DFT results

[HSE06+D3] AlCuTeSe [Cc]: energy of formation = -0.57 eV per atom
[r²SCAN + spin-orbit coupling] ZrHfSr2O6 [Fm-3m], n-type carriers: Seebeck coefficient at 300 K (doping 1e+18 per cm³) = -495 μV/K, Seebeck coefficient at 300 K (doping 1e+19 per cm³) = -301 μV/K, Seebeck coefficient at 300 K (doping 1e+20 per cm³) = -134 μV/K, Seebeck coefficient at 300 K (doping 1e+21 per cm³) = -46 μV/K